ZrNbFe<sub>4</sub> (P-3m1, #164) / DFT (PBE) / cell volume (12 atoms): 165.7 Å³